First-principles data

crystal, symmetry, theory, result
Al2SiSe, I-42d, DFT (r2SCAN), volume of the conventional unit cell 374.9 Å³; number of atoms in the cell 16
SnSiO4, I41md, PET-MAD-S 1.6+D3(BJ) (machine-learned potential), volume of the conventional unit cell 237.2 Å³; number of formula units Z 4
Ce2Ru3Pt3B4, P6/mmm, PET-OMat-S (machine-learned potential), volume of the conventional unit cell 166.7 Å³; number of atoms in the cell 12
Cs2GeP2, Ibam, r2SCAN+rVV10, volume of the conventional unit cell (Z = 4) 671.6 Å³; volume per atom 33.58 Å³
In4Ga3AlN8, Pm, DFT (LDA), volume of the conventional unit cell (16 atoms) 208.6 Å³; volume per atom 13.04 Å³
MnCo3, P2/m, DFT (PBE), volume of the conventional unit cell 46.25 Å³; number of atoms in the cell 4
Li3Rh4B4, P-1, DFT (r2SCAN), volume of the conventional unit cell 140.6 Å³; number of formula units Z 1; volume per atom 12.78 Å³
MoNi5, Cmmm, hybrid DFT (HSE06), volume of the conventional unit cell 133.8 Å³; number of formula units Z 2; volume per atom 11.15 Å³
VMoS2Se2, P3m1, PBE+D3(BJ), volume of the conventional unit cell (Z = 1) 108.5 Å³; volume per atom 18.09 Å³
FeRhPt6, P4/mmm, DFT (r2SCAN), volume of the conventional unit cell (Z = 1) 118.7 Å³; volume per atom 14.84 Å³
MgHf3C2N2, R-3m, DFT (r2SCAN), volume of the conventional unit cell (hexagonal axes) 285.1 Å³; number of atoms in the cell 24
In3GaAs3Sb, Cm, DFT (PBEsol), volume of the conventional unit cell (16 atoms) 453.5 Å³
YbBrF, P4/nmm, DFT (PBE), volume of the conventional unit cell (6 atoms) 138.8 Å³
Hf5TaAg2, P-4m2, DFT (PBEsol), volume of the conventional unit cell 155.2 Å³; number of formula units Z 1
SrMgAg2In2, P-3m1, DFT (r2SCAN), volume of the conventional unit cell 149.3 Å³; number of atoms in the cell 6; volume per atom 24.88 Å³
Mg6BeB14O26F4, F23, DFT (r2SCAN), volume of the conventional unit cell 1791 Å³; number of atoms in the cell 204